SrBiCoRuO6 [Pc] by r2SCAN+U → mean Bader atomic volume of strontium 15.5 Å^3, mean Bader atomic volume of bismuth 17.2 Å^3, mean Bader atomic volume of cobalt 8.9 Å^3, mean Bader atomic volume of ruthenium 9.8 Å^3, mean Bader atomic volume of oxygen 12.1 Å^3
Sr6Au2S [Pnnm] by DFT-r2SCAN → mean Bader atomic volume of strontium 32.6 Å^3, mean Bader atomic volume of gold 64.8 Å^3, mean Bader atomic volume of sulfur 38.9 Å^3
Ta5Mo4Au [P4/mmm, #123] by DFT-r2SCAN → mean Bader atomic volume of tantalum 15.4 Å^3, mean Bader atomic volume of molybdenum 17.8 Å^3, mean Bader atomic volume of gold 21.3 Å^3
Mg4CuIn [C2/c, #15] by DFT-r2SCAN → mean Bader atomic volume of magnesium 9.0 Å^3, mean Bader atomic volume of copper 36.2 Å^3, mean Bader atomic volume of indium 52.1 Å^3
Rh3CuAl4 [Pmmm, #47] by DFT-r2SCAN → mean Bader atomic volume of rhodium 22.2 Å^3, mean Bader atomic volume of copper 16.5 Å^3, mean Bader atomic volume of aluminum 5.6 Å^3
Rh4Zn3Si [R-3m, #166] by DFT-r2SCAN → mean Bader atomic volume of rhodium 15.8 Å^3, mean Bader atomic volume of zinc 10.2 Å^3, mean Bader atomic volume of silicon 10.1 Å^3
Au5Zn2Al [Pbam] by DFT-r2SCAN → mean Bader atomic volume of gold 20.2 Å^3, mean Bader atomic volume of zinc 11.4 Å^3, mean Bader atomic volume of aluminum 6.0 Å^3
TaZn [Cmme] by DFT-r2SCAN → mean Bader atomic volume of tantalum 17.1 Å^3, mean Bader atomic volume of zinc 15.0 Å^3